According to MS-PBEl, CaRu2Sb2 in I4/mmm has a unit cell volume of 217.5 Å³ and a number of atoms in the cell of 10.

At the r²SCAN level, LiAg2PS4 in I-42m shows a unit cell volume (Z = 2) of 340.5 Å³.

At the rVV10 level, Bi2SbGaSe6 in R3m shows a unit cell volume (hexagonal axes, Z = 3) of 831.3 Å³.

According to PBEsol, InAl2P2N in I-4m2 has a unit cell volume (Z = 2) of 211.6 Å³.

At the PBEsol level, Ta5WN6 in Pmm2 shows a unit cell volume of 126.5 Å³ and a number of formula units Z of 1.

At the r²SCAN level, NbMoSiGe3 in Amm2 shows a unit cell volume of 182.6 Å³, a number of atoms in the cell of 12 and a volume per atom of 15.22 Å³.

According to r²SCAN, TaNb4B6 in Cmmm has a unit cell volume (22 atoms) of 236.9 Å³ and a volume per atom of 10.77 Å³.

At the r²SCAN level, orthorhombic ZrMo2O8 shows a unit cell volume (22 atoms) of 398.8 Å³.

According to r²SCAN, WMoGeSi3 in Cm has a unit cell volume of 165.6 Å³, a number of atoms in the cell of 12 and a volume per atom of 13.80 Å³.

At the MACE-MPA-0+D3(BJ) (machine-learned potential) level, SnSiO4 in P21 shows a unit cell volume of 213.7 Å³ and a number of atoms in the cell of 12.

At the r²SCAN level, Mn3Pd6Sn in C2/m shows a unit cell volume of 612.8 Å³ and a number of formula units Z of 4.

At the r2SCAN+U level, MgNb2V2O8 in P2_12_12 shows a unit cell volume (26 atoms) of 288.3 Å³.

According to r2SCAN+rVV10, Na2CaMgBi2 in Pmc2_1 has a unit cell volume (Z = 2) of 348.5 Å³.

According to r²SCAN, BaPd4BiAs2 in P4/mmm has a unit cell volume (Z = 1) of 178.6 Å³.

At the HSEsol level, BiIn31Te32S16 in Cm shows a unit cell volume of 5190 Å³ and a number of formula units Z of 2.

According to LDA, GaAs has a unit cell volume (Z = 4) of 178.7 Å³.

At the SevenNet-l3i5 (machine-learned potential) level, TiTaCo6 in P-6m2 shows a unit cell volume of 95.00 Å³ and a number of formula units Z of 1.

At the r²SCAN level, Pd3PtIn2 in Cmmm shows a unit cell volume of 198.5 Å³ and a number of atoms in the cell of 12.

According to PBE, YGaO3 in R3c has a unit cell volume (hexagonal axes, Z = 6) of 352.0 Å³.

According to MACE-MPA-0 (machine-learned potential), NaLi3C2O6 in C2/m has a unit cell volume of 298.5 Å³ and a number of formula units Z of 2.

At the PBE+D3(BJ) level, Al2Bi2Te3 in R-3m shows a unit cell volume (hexagonal axes, Z = 3) of 596.0 Å³.

According to r²SCAN, MnRe3Ga4Si4 in I4mm has a unit cell volume (Z = 2) of 319.1 Å³.

At the PET-OMAD-S (machine-learned potential) level, Sc3Ru2PdIn3 in P-62m shows a unit cell volume (Z = 1) of 166.2 Å³.

According to r²SCAN, Na2CN2 in C2/m has a unit cell volume (10 atoms) of 127.8 Å³.